Simulation summary

With r2SCAN meta-GGA, we obtain for Ru2HfGe (Fm-3m) a formation enthalpy of -0.7 eV atom⁻¹.